Calculated properties

We ran r²SCAN+rVV10 shifted to the HSE06 gap on K2LiAgSe2 (space group Ibam) and found that its index of refraction along a at a wavelength of 589 nm is 2.33, its index of refraction for b-polarized light (589 nm) is 2.30 and its refractive index n$_{c}$ at 589 nm is 2.33. When Sc$_{2}$IrGa (space group P4/mmm) is calculated with r2SCAN meta-GGA, the free-carrier plasma frequency is 3.85 eV, the rms band velocity at the Fermi level is 4.89 ×10⁵ m/s, the resistivity–mean free path product (ρλ) is 17.4 ×10⁻¹⁶ Ω m², the minimum plasma frequency is 3.19 eV, the largest intraband plasma frequency is 4.13 eV and the ρ$_{0λ}$ along the best axis is 14.5 ×10⁻¹⁶ Ω m². We ran r2SCAN meta-GGA on NiIr$_{2}$Zn$_{8}$ (space group Immm) and found that its Bader volume averaged over Ni sites is 13.2 Å3, its Bader volume averaged over Ir sites is 20.2 Å3 and its Bader volume averaged over Zn sites is 12.3 Å3. We ran r2SCAN meta-GGA on CuTaF6 (space group R-3) and found that its cohesive energy including spin-orbit coupling is 4.99 eV per atom. We ran r²SCAN+rVV10 on Rb$_{4}$RhTeCl$_{12}$ (space group P4/mmm) and found that its Rh spin moment magnitude (with SOC) is 0.37 μB and its net spin moment with SOC is 0.65 μB per formula unit. We ran r²SCAN+U on FeSbF$_{4}$ (space group C2/m) and found that its net magnetization is 0.0 μ_B/atom. We ran GFN1-xTB (tight binding) on PbSi$_{6}$C (space group P3m1) and found that its calculated VBM–CBM gap is 0.0 eV. We ran r²SCAN+U on NaTlUCl$_{6}$ (space group P$\bar{3}$1c) and found that its Cl 3p electron count per atom (filled states) is 5.4 and its Cl 3p-band center vs. VBM (occupied states) is -2.42 eV. We ran r²SCAN+rVV10 on a tetragonal InGaAs$_{2}$ (112) [zincblende (110)]/tetragonal InGaP$_{2}$ (112) [zincblende (110)] junction, lattice match 2 and found that its work of separation W$_{sep}$ is 1.68 J m⁻², its d$_{min}$ across the interface is 2.38 Å and its potential energy step across the interfacial dipole layer is -0.10 eV. When In$_{7}$Ga$_{2}$Bi$_{2}$ (space group C2/m) is calculated with r2SCAN meta-GGA, the In 5s electron count per atom (filled states) is 1.3, the centroid of the occupied In 5s PDOS (E$_{F}$ = 0) is -4.59 eV, the In 5p electron count per atom (filled states) is 1.7, the centroid of the occupied In 5p PDOS (E$_{F}$ = 0) is -3.63 eV, the Ga 4s electron count per atom (filled states) is 1.5 and the centroid of the occupied Ga 4s PDOS (E$_{F}$ = 0) is -5.19 eV. We ran r²SCAN+rVV10 on a cubic gold (100)/orthorhombic strontium stannate (010) junction and found that its minimum atom–atom distance between film and substrate is 2.33 Å and its dipole potential step across the interface is 0.307 eV. When C11H10MoNO4Pt (space group P-1) is calculated with r²SCAN+rVV10, the effective mass of electrons at an angle of 18° to the crystallographic c axis is 13 m0 and the effective electron mass at 13° to the b* axis is 40 m0.